DFT results

CsAgV₂Cl₈ (P3̄, trigonal) / HSE06 hybrid DFT / calculated band gap: 3.26 eV
junction between Pb0.5Sr0.5SnO3 and KNbO3 (substrate: Pb0.5Sr0.5SnO3(001)) / a dielectric-dependent hybrid+SOC (remark: this method failed a lab check: barrier for electrons) / electron barrier from the first layer into the second: -0.750 eV